DFT results

Calculations on hexagonal TbZnAl (P6₃/mmc) with r²SCAN, with independent particles yield a film k at 365 nm of 2.24 and a thin-film refractive index (n) at λ = 365 nm of 2.92.
Calculations on hexagonal ZrNbAs₂ (P6₃mc) with SevenNet-l3i5 (machine-learned potential) yield a formation energy of -0.85 eV per atom.
Calculations on tetragonal Ba₂In₃Ga₄Sn (P-4m2) with DFT-r2SCAN yield a G of 23.6 GPa, an elastic modulus (E) of 60.4 GPa, a negative ratio of transverse to axial strain of 0.28, a crystallographic density Dx of 6.35 g/cm³, a modulus of hydrostatic compression of 46.2 GPa and an A^U of 0.98.
Calculations on holes in the valence band of cubic ZnO₂ (Pa-3) with HSE06 + spin-orbit coupling yield a thermoelectric power at room temperature and a carrier density of 1e+18 cm⁻³ of 626 μV K⁻¹, a thermoelectric power at room temperature and a carrier density of 1e+19 cm⁻³ of 429 μV K⁻¹, a thermoelectric power at room temperature and a carrier density of 1e+20 cm⁻³ of 238 μV K⁻¹ and a thermoelectric power at room temperature and a carrier density of 1e+21 cm⁻³ of 84 μV K⁻¹.
Calculations on tetragonal Ca₄Sb₂S (I-42d) with DD-RSH-CAM with spin-orbit coupling yield a calculated band gap of 1.74 eV.
With r²SCAN+rVV10 with HSE06 band edges, we obtain for a vertical ScOBr/GeSe heterostructure of monolayers a conduction band offset ΔEc (positive if lower in GeSe) of -0.117 eV.
With DFT-r2SCAN, we obtain for trigonal HoAlTeO₆ (P-31c) (remark: 4f levels left out) an energy above hull (E_hull) of 0.0 meV per atom, a crystallographic density Dx of 6.53 g/cm³ and a SOC-corrected formation energy of -2.599 eV per atom.
With SevenNet-0 (machine-learned potential), we obtain for Sc3AlSi2 (Immm) (+1.12% shear strain between [100] and [010]) a min. optical phonon freq. at Γ (imag. as negative) of 104.2 cm⁻¹.
Calculations on rhombohedral SiP (R3m) with PET-MAD-S 1.6 (machine-learned potential) (remark: doubtful: it includes the strain energy of another functional's geometry) yield a formation energy of -0.17 eV per atom. Experiment gives SiP (Cmc21) a formation enthalpy of -15 kcal/mol.
Calculations on pyrite-type MnTe₂ with r²SCAN+rVV10 yield a density of states at the Fermi level with spin-orbit coupling of 0.04 per eV per atom.
With r²SCAN with HSE06 band edges, we obtain for a substitutional titanium impurity at the aluminum site in orthorhombic AgAlO₂ (remark: further charges may be stable) a transition level ε(+1/0) measured from the VBM of 2.32 eV and a transition level ε(+1/0) measured down from the CBM of 0.07 eV.
Calculations on monoclinic Sr₃(SeO₃)₂Cl₂ (C2) with r²SCAN shifted to the HSE06 gap yield a n at 589 nm along the indicatrix axis 11° from the crystallographic c axis of 1.71, a nb(589 nm) of 1.80 and a principal refractive index at 589 nm (17° from a) of 1.82.
With r²SCAN+rVV10, from the Fermi surface, we obtain for D022 NbAl₃ a ⟨ωp⟩ of 1.63 eV.
With DFT-HSE06, we obtain for O on P's site in SrP3 (C2/m) (site 8j at 0.15 0.25 0.99) a transition level ε(+1/0) measured from the VBM of 0.13 eV, a transition level ε(+1/0) measured down from the CBM of 0.83 eV, a transition level ε(0/-1) measured from the VBM of 0.31 eV and a transition level ε(0/-1) measured down from the CBM of 0.65 eV.
Calculations on monoclinic La₃YSc₂O₆ (C2/m) (+0.5% uniaxial deformation along [001]) with DFT-r2SCAN yield an average volume per atom of 20.0 Å3/atom.
With r²SCAN+rVV10, we obtain for monoclinic Y₄CuTeSe₂ (P2/m) a density of states at the Fermi level with spin-orbit coupling of 0.57 per eV per atom.
Calculations on PtTe(0001) deposited on ZrSiO₄(100) with r²SCAN+rVV10 with HSE06 band edges (remark: this method failed a lab check: a barrier's change between two metals on one substrate) yield a Schottky barrier height for electrons of 2.31 eV and a Schottky barrier height for holes of 4.18 eV.
With DFT-r2SCAN, we obtain for AgRhS2 (P21/m) a NN Rh–S separation of 2.36 Å and a NN Ag–S separation of 2.38 Å.
With DFT-r2SCAN, we obtain for the Si/Si₀.₇₅Ge₀.₂₅(001) heterostructure with Bi replacing an interfacial Ge or Si atom (at a coverage of 1.66 × 10¹⁴ atoms cm⁻²) (remark: the alloy is an ordered stand-in) an interface segregation energy with respect to a bulk-like site in Si₀.₇₅Ge₀.₂₅ of -0.01 eV, an energy of segregation from the silicon interior to the interface of -0.03 eV and a partitioning energy (bulk Si minus bulk Si₀.₇₅Ge₀.₂₅) of 0.02 eV.
With r²SCAN+rVV10, we obtain for orthorhombic K₂SeS₂ (Cmc2₁) an average volume per atom of 27.1 Å3/atom.
With r²SCAN+rVV10, we obtain for the (1 3 -3) face of monoclinic Ca₃Se₂S (Cc) a surface energy per unit area of 0.61 J m-2.
Calculations on the (1 0 5) face of tetragonal Sr₃Al₂O₆ (I4/mmm) (top layer O, then O) with DFT-r2SCAN yield a surface energy per unit area of 1.31 J m-2.
Calculations on cubic TlTaF₆ (Pa-3) with DFT-HSE06 yield a calculated band gap of 6.75 eV.
Calculations on the (10-11) surface of Ca2MnIr3 (R-3m) (ending in half a plane of Ir over Ca) with DFT-r2SCAN yield a half the trace of the surface stress tensor (tensile positive) of 1.9 N/m.
Calculations on holes in monoclinic Y2O3 (C2/m) with r²SCAN + spin-orbit coupling yield a thermoelectric power at 600 K and a carrier density of 1e+18 cm⁻³ of 813 μV K⁻¹, a thermoelectric power at 600 K and a carrier density of 1e+19 cm⁻³ of 615 μV K⁻¹, a thermoelectric power at 600 K and a carrier density of 1e+20 cm⁻³ of 417 μV K⁻¹ and a thermoelectric power at 600 K and a carrier density of 1e+21 cm⁻³ of 227 μV K⁻¹.
With HSE06 + spin-orbit coupling, we obtain for electron carriers in rhombohedral ZnC₂S₂O₆F₆ (R-3) a thermoelectric power at room temperature and a carrier density of 1e+18 cm⁻³ of -567 μV K⁻¹, a thermoelectric power at room temperature and a carrier density of 1e+19 cm⁻³ of -369 μV K⁻¹, a thermoelectric power at room temperature and a carrier density of 1e+20 cm⁻³ of -172 μV K⁻¹ and a thermoelectric power at room temperature and a carrier density of 1e+21 cm⁻³ of -43 μV K⁻¹.
Calculations on cubic ScWCr₄ (F-43m) with DFT-r2SCAN yield an elastic stiffness C11 of 324 GPa, an elastic stiffness C12 of 178 GPa and an elastic stiffness C44 of 96.1 GPa.
Calculations on orthorhombic Zr₂AlN (Cmcm) with DFT-r2SCAN yield a crystallographic density Dx of 5.84 g/cm³, an energy above the convex hull of competing phases of 53 meV per atom, a cohesive energy (E_coh) of 6.15 eV per atom and a DOS at the Fermi level of 0.37 per eV per atom.
Calculations on trigonal Cs₂AgCrCl₆ (P-3m1) with r²SCAN+U+rVV10 yield a mh* (ab plane) of 12 m_0 and a hole eff. mass (c direction) of 20 m_0.
Calculations on the (1 1 4) face of orthorhombic Mn₂Fe₃Al₃ (Immm) with DFT-r2SCAN yield a surface energy per unit area of 1.73 J m-2.
With SevenNet-0 (machine-learned potential), we obtain for tetragonal PtPd₅As (P4/mmm) an average volume per atom of 16.2 Å3/atom.
Calculations on tetragonal BiTaO₄ (I4₁/amd) with HSE06+BSE yield a BSE refractive index at 589 nm of 2.313.